Calculated properties

hexagonal Mg₂NiSn [No. 194] by GGA-PBE -> volume of the conventional unit cell 160.2 Å³, number of formula units Z 2
rhombohedral KIO₃ by GGA-PBE -> unit cell volume (hexagonal axes) 285.9 Å³, number of formula units Z 3
fluorite-type LaH₂ by r2SCAN meta-GGA -> unit cell volume 182.0 Å³, number of atoms in the cell 12
In2TeS [P4/mmm] by DFT-LDA -> conventional cell volume 99.40 Å³, number of atoms in the cell 4, volume per atom 24.85 Å³
monoclinic BaFe₂Al₂ [No. 15] by GGA-PBE -> volume of the conventional unit cell (20 atoms) 424.6 Å³
rhombohedral BeCd₃S₂Se₂ [No. 160] by r²SCAN+rVV10 -> volume of the conventional unit cell (hexagonal axes) 570.7 Å³, number of atoms in the cell 24
tetragonal ZrPt₂Ni [No. 139] by BEEF-vdW -> cell volume (8 atoms) 126.8 Å³
rhombohedral NiZnSe₂ [No. 166] by r2SCAN meta-GGA -> volume of the unit cell (hexagonal axes, 12 atoms) 203.2 Å³
trigonal TiZrS₂Se₂ [No. 164] by vdW-DF-cx -> volume of the conventional unit cell (6 atoms) 127.4 Å³
ZnCdGeO3 [P4mm] by rev-vdW-DF2 -> conventional cell volume 175.9 Å³, number of atoms in the cell 12, volume per atom 14.66 Å³
B2 MgLa [No. 221] by PBE+D3(BJ) -> unit cell volume (2 atoms) 59.20 Å³
hexagonal AcCd₃N₃ [No. 194] by HSE06 hybrid DFT -> cell volume 240.8 Å³, number of atoms in the cell 14